r2SCAN with HSE06 band edges run on Cd2ZnO3 (space group Imm2, #44), chromium at the zinc position (Cr_Zn), growth conditions giving the lowest defect formation energy (remark: further charges may be stable; Its formation energy is below zero at every Fermi level, so either the crystal takes up this defect in bulk, or a competing phase that would limit it isn't listed) finished: formation energy with Fermi level at valence band top (charge +4) = -2.82 eV, formation energy with Fermi level at valence band top (charge +3) = -2.96 eV, formation energy with Fermi level at valence band top (charge +2) = -2.66 eV
r2SCAN meta-GGA run on Er3CuSiS7 (space group P63) finished: volume = 20 Å³ per atom
r2SCAN meta-GGA run on CaRu2Se5 (space group Pca2_1, #29) finished: density = 6.46 g/cm³, energy above competing phases = 126 meV/atom, cohesive energy = 4.26 eV/atom
r2SCAN meta-GGA run on La2ZnTiO6 (space group P21/c) finished: net magnetic moment = 0.0 μB per atom
DFT (PBEsol) run on HfTaNb2Ge2 (space group I4mm, #107) finished: lowest optical phonon at the zone centre (negative if imaginary) = 81.14 cm⁻¹
r2SCAN meta-GGA run on ZrIrBi (space group F-43m) finished: rms displacement along one axis at 298 K (Zr) = 0.064 Å, rms displacement along one axis at 298 K (Ir) = 0.065 Å, rms displacement along one axis at 298 K (Bi) = 0.066 Å
PET-OMat-S (machine-learned potential) run on Ti4RuAg (space group P4/mmm, #123) (remark: without LO-TO splitting) finished: highest zone-center phonon frequency = 322 cm⁻¹
SCAN+rVV10 run on YRh2B2C (space group I4/mmm, #139), (100) surface plane, 9.4 Å thick film (remark: doubtful: it includes the strain energy of another functional's geometry) finished: surface energy = 2.3 J/m²